Simulation summary

Li2HgSnSSe3 (#8) | DFT (PBEsol) (remark: without LO-TO splitting) | ω_max(Γ) 388 cm⁻¹